DFT results

RbCeTe2 (space group No. 166)
functional: r²SCAN+rVV10
magnetization M: 0.0 μB/atom

KNaCoO3 (space group No. 4)
functional: r²SCAN+rVV10
magnetization M: 0.0 μB/atom

TlCdAsTe3 (space group No. 160)
functional: r2SCAN meta-GGA
magnetization M: 0.0 μB/atom

YThS4Br (space group No. 25)
functional: rev-vdW-DF2
magnetization M: 0.0 μB/atom

NaMn2SbSe (space group No. 107)
functional: r²SCAN+rVV10
magnetization M: 0.0 μB/atom

NaGeB3 (space group No. 6)
functional: r2SCAN meta-GGA
magnetization M: 0.0 μB/atom

Sr2Mg2Rh (space group No. 129)
functional: r2SCAN meta-GGA
magnetization M: 0.0 μB/atom

Lu2IrPt (space group No. 123)
functional: r2SCAN meta-GGA
magnetization M: 0.0 μB/atom

Ta10V2O7 (space group Amm2)
functional: DFT (PBE)
magnetization M: 0.0 μB/atom

LiLaSnSi (space group Cmcm)
functional: r2SCAN meta-GGA
magnetization M: 0.0 μB/atom

Li4Ti3O8 (space group No. 3)
functional: r2SCAN meta-GGA
magnetization M: 0.0 μB/atom

PtWN2 (space group No. 187)
functional: r2SCAN meta-GGA
magnetization M: 0.0 μB/atom

LiBa2MgSi2 (space group No. 115)
functional: DFT (PBE)
magnetization M: 0.0 μB/atom

RbAsF6 (space group R-3)
functional: HSE06 hybrid DFT
magnetization M: 0.0 μB/atom

Cs2LiBiBr6 (space group Fm-3m)
functional: r²SCAN+rVV10
magnetization M: 0.0 μB/atom

BiNbO4 (space group No. 36)
functional: HSE06 hybrid DFT
magnetization M: 0.0 μB/atom